compound  symmetry  system  method  remark  result
Ba3Pd  Imm2, no. 44  -  r²SCAN+rVV10  -  mean Bader atomic volume of barium 47.8 Å^3; mean Bader atomic volume of palladium 46.5 Å^3
LaRh2Ga5  Immm, no. 71  -  DFT-r2SCAN  -  Re(ε) at 633 nm -3.0; ε_2 at 633 nm 18
KNa2H3  Immm, no. 71  -  DFT (LDA)  -  ΔH_f -0.3 eV atom⁻¹
LaRu2P  Cmcm, no. 63  -  DFT-r2SCAN  -  modulus of rigidity (G) 61.7 GPa; Young's modulus 162 GPa; Poisson's coefficient ν 0.31; mass per unit volume 8.47 g/cc; incompressibility K 143 GPa
Ca3NiAl3Ge2  P-62m  -  DFT-r2SCAN  -  main component V_zz of the EFG tensor at Ca -0.77 ×10²¹ V/m²; asymmetry parameter of the electric field gradient at Ca 0.30; magnitude of C_Q(Ca) 0.760 MHz; max. NQR freq. (Ca) 0.161 MHz; main component V_zz of the EFG tensor at Ni 3.23 ×10²¹ V/m²; asymmetry parameter of the electric field gradient at Ni 0.00
PbHfS3  Pnma, no. 62  -  DFT-r2SCAN  -  main component V_zz of the EFG tensor at Pb 20.0 ×10²¹ V/m²; asymmetry parameter of the electric field gradient at Pb 0.85; main component V_zz of the EFG tensor at Hf -5.86 ×10²¹ V/m²; asymmetry parameter of the electric field gradient at Hf 0.73; magnitude of C_Q(Hf) 478 MHz; max. NQR freq. (Hf) 96.6 MHz
Hf3GeSi5  Cmcm, no. 63  (023)-oriented surface  DFT-r2SCAN  -  surface energy γ 1.3 J/m²
Dy2Cu(SO4)2(TeO3)2  P-1, no. 2  at 300 K  DFT-r2SCAN  -  intragrain lattice thermal conductivity along a for a grain size of 100 nm 2.2 W/(m K); κ_L ∥ b (within one 100 nm grain) 1.4 W/(m K); c-axis κ_ph within one 100 nm crystallite 1.6 W/(m K)
TeSe  P1, no. 1  -  r²SCAN+rVV10 and r²SCAN  signs depend on the cell's orientation  piezoelectric matrix element d11 (strain-charge form) -90.2 pC/N; piezoelectric matrix element d12 (strain-charge form) 64.3 pC/N; piezoelectric matrix element d13 (strain-charge form) 2.4 pC/N; piezoelectric matrix element d14 (strain-charge form) 38.6 pC/N; piezoelectric matrix element d15 (strain-charge form) -3.8 pC/N; piezoelectric matrix element d16 (strain-charge form) 20.0 pC/N
Mg3MoO6  R-3, no. 148  -  DFT-r2SCAN  -  modulus of rigidity (G) 71.7 GPa; Young's modulus 185 GPa; Poisson's coefficient ν 0.29; mass per unit volume 4.07 g/cc; incompressibility K 145 GPa; A^U 0.55
HfNi12Al3  P4/mmm, no. 123  -  DFT-r2SCAN  -  compression modulus 201 GPa
zinc-blende MgSe  F-43m  -2.4% biaxial strain in the (111) plane  PBEsol on HSE06 bands+SOC  -  orientation-averaged electron mobility at 300 K 319.9 cm2/V·s; electron mobility at 300 K averaged over directions in the strained plane 307.1 cm2/V·s; μ_n (300 K, normal to strain plane) 345.6 cm2/V·s; isotropically averaged hole mobility (T = 300 K) 28.52 cm2/V·s; mean mobility of holes parallel to the strained plane at 300 K 38.21 cm2/V·s; out-of-plane hole mobility at 300 K (normal to the strain plane) 9.127 cm2/V·s